Calculated properties

1. Mg2Si2As3P (C2): r2SCAN+rVV10 E_form -0.43 eV per atom
2. BaPdSn2 (Cmcm): TM near-Fermi-level density of states (DOS, window half-width ≈ 0.2 eV) 0.541 states/eV per atom
3. NaBr(100)/Mg2NF(001) heterostructure: r2SCAN+rVV10 with HSE06 band edges valence band offset (NaBr relative to Mg2NF) -1.89 eV, conduction band offset (NaBr relative to Mg2NF) -0.229 eV
4. Si3As4 (P-43m): DFT-r2SCAN electron Fröhlich coupling constant 0.060, polaron binding energy for electrons 2.5 meV, electron-polaron mass m_pol 0.35 m_0, Fröhlich α (holes) 0.064, hole polaron binding energy 2.7 meV, effective mass of the hole polaron 0.34 m_0
5. Sn2PbSi (R3m), lattice parameters set to Sn2GeSi values: DFT-r2SCAN (remark: without LO-TO splitting) highest-frequency Γ mode without LO–TO splitting 363 cm-1
6. CdS0.114Se0.886 (P63mc), random mixed crystal: r2SCAN+rVV10 mixing energy per atom (ΔE_mix) 1.5 meV atom⁻¹, regular solution parameter Ω 0.030 eV per shared site, density ρ 5.52 g/cm3, relative volume deviation from Vegard's law -0.1 %
7. In2AlGaS4 (I-42m): BEEF-vdW frequency of the lowest Γ-point optical mode (negative values denote imaginary frequencies) -49.24 cm-1
8. RbAg5S3 (P-62c): DFT-r2SCAN E_above_hull 0.0 meV atom⁻¹, cohesive energy (E_coh) 3.06 eV per atom, density ρ 5.64 g/cm3
9. Cu6GeNbS8 (P63mc): DFT-r2SCAN (remark: without LO-TO splitting) highest-frequency Γ mode without LO–TO splitting 435 cm-1
10. Cs2AgP2O7 (Cc): DFT-r2SCAN E_above_hull 0.0 meV atom⁻¹, cohesive energy (E_coh) 4.65 eV per atom, density ρ 3.85 g/cm3
11. Ba3As2O8(0001)/CaSnF6(01-12) junction: r2SCAN+rVV10 work of separation 0.40 J m-2, shortest interatomic distance across the interface 2.41 angstrom, interface dipole -2.95 eV
12. NaFeCl14 (P1): r2SCAN+rVV10 ΔE to next VB (same spin) 0.03 eV
13. Zr2TaSe4Te2 (C2/m): PET-OMAD-S (machine-learned potential) V/N 25.2 Å³ per atom
14. Ba3MgN (Pm-3m): DFT-HSE06 (remark: without LO-TO splitting) highest-frequency Γ mode without LO–TO splitting 132 cm-1
15. C7H13InO2 (P-1): DFT-HSE06 calculated Eg^dir 4.03 eV, bandgap calculated with spin–orbit coupling (SOC) 3.90 eV
16. ZnMo2O7 (P21), electron transport: r2SCAN + spin-orbit coupling highest power factor normalised by the relaxation time at 300 K 12 ×10¹⁰ W/(m K² s), highest power factor normalised by the relaxation time at 600 K 13 ×10¹⁰ W/(m K² s), highest power factor normalised by the relaxation time at 900 K 12 ×10¹⁰ W/(m K² s)
17. La2CP (P1): DFT-r2SCAN resistivity–mean free path product along the worst axis 145 ×10⁻¹⁶ Ω m²
18. NaHSe (P21/m): HISS me* 0.29 m_0
19. HfZr2S6 (C2/m): r2SCAN+rVV10 DOS effective mass m*_DOS (holes) 2.9 m_0, NV (300 K) 1.3e+20 cm⁻³, VB1–VB2 splitting 0.12 eV
20. Pd9Ge2Bi (P4/mmm): DFT-r2SCAN mean Bader atomic volume of palladium 15.7 Å3, mean Bader atomic volume of germanium 13.8 Å3, mean Bader atomic volume of bismuth 18.4 Å3
21. tetragonal PbTiO3(100)/TiCoSb(110) junction: r2SCAN+rVV10 work of separation 1.69 J m-2, shortest interatomic distance across the interface 1.93 angstrom, interface dipole -0.55 eV
22. Sm3BeCrS7 (P63): DFT-r2SCAN magnitude of the Cr quadrupole coupling constant 3.69 MHz, max. NQR freq. (Cr) 1.84 MHz
23. (110) In3AsSe2S surface (Pmn21), S termination above InSe, from the bulk band edges: DFT-HSE06 surface EA 5.00 eV
24. KCaAsO4 (Cmcm): DFT-r2SCAN mh* along c 2.5 m_0, hole effective mass along the a axis 8.4 m_0, hole effective mass along the b axis 44 m_0